Pb$_{3}$Nb$_{2}$O$_{8}$ (space group R$\bar{3}$m, #166) by LDA (remark: doubtful: it includes the strain energy of another functional's geometry) => E$_{form}$ -2.12 eV atom⁻¹
Ge$_{5}$Si$_{2}$C$_{9}$ (space group Pm, #6) by PET-OMat-S (machine-learned potential) => E$_{form}$ 0.73 eV atom⁻¹
WGeSi (space group I4mm, #107) by r2SCAN => E$_{form}$ -0.06 eV atom⁻¹
ScTaPd$_{2}$Sn$_{2}$ (space group Pmn2$_{1}$, #31) by r2SCAN => E$_{form}$ -0.61 eV atom⁻¹